Calculated properties

| Formula | Symmetry | System | Theory | Remark | Result |
|---|---|---|---|---|---|
| Co2Ta | #227 | tantalum-site tungsten, on 1 of 8 sublattice sites | DFT (LDA) | doubtful | total spin moment ms of the cell 2.804 Bohr magnetons |
| SnGe2SiO8 | #12 | - | DFT (r2SCAN) | without LO-TO splitting | top zone-centre optical mode 850 1/cm |
| gamma-Sr2GeSe4 | - | - | r2SCAN+rVV10 | - | phonon cutoff frequency 293 1/cm; highest long-wavelength LO phonon frequency ωLO 293 1/cm; average phonon frequency ⟨ω⟩ 135 1/cm; Debye temperature from the mean lattice vibrational frequency 258 K; width of the widest forbidden frequency range between phonon bands 55 1/cm; zero-point vibrational energy (ZPVE) 25.0 meV per atom |
| Heusler GaFe2Ti | - | - | LDA (VWN) | doubtful: the cells may differ in a second way, such as a distortion that only some of them made, so their differences needn't come from the stated change | DOS within ~0.2 eV of EF 0.941 states/eV per atom |
| Ta4Ni2N | Fd-3m | neutral N vacancy, N-rich | DFT (r2SCAN) | - | ΔEf 4.36 eV |
| Pd3Rb2Se4 | #70 | - | r2SCAN+rVV10 | - | energy above the convex hull 0.0 meV per atom; E_coh 3.68 eV per atom; density 5.67 g/cm³ |
| Ge3Te2Se | #164 | - | r2SCAN+rVV10 | has imaginary modes; may be too low, without LO-TO splitting | phonon cutoff frequency 190 1/cm |
| Sr3Hf2PbO9 | P-3m1 | - | TM | - | CBM effective mass 0.47 mₑ |
| Sn2Hg2Sr | #12 | - | DFT (r2SCAN) | - | cell volume per atom 28.3 Å³/atom |
| (001) Ba8Sr7WO32 surface | #1 | - | DFT (r2SCAN) | perhaps lowered by a distortion | surface energy 0.52 J/m² |
| GaIn3N3As | P3m1 | - | HSE12s | - | lowest zone-center optical phonon frequency (negative if imaginary) 36.36 1/cm |
| Cs3RbZn2F9 | P-3m1 | - | DFT (r2SCAN) | - | ⟨q_Bader⟩(Cs) 0.92 e; ⟨q_Bader⟩(Rb) 0.90 e; ⟨q_Bader⟩(Zn) 1.61 e; ⟨q_Bader⟩(F) -0.76 e |
| C14H12CoN4O5 | #12 | - | r2SCAN+rVV10 | - | energy above the convex hull 243 meV per atom; E_coh 5.12 eV per atom; density 1.76 g/cm³ |
| BaCdS2 | Pnma | - | DFT (r2SCAN) | - | formation energy per atom -1.62 eV per atom |
| Al2SiTe | #12 | spin-unpolarized | DFT (r2SCAN) | - | formation energy per atom -0.20 eV per atom |
| Nb3HfTiTaSi4 | #6 | - | DFT (r2SCAN) | - | average nearest-neighbor distance around Nb (CN = 6) 2.657 Å; average nearest-neighbor distance around Hf (CN = 6) 2.685 Å |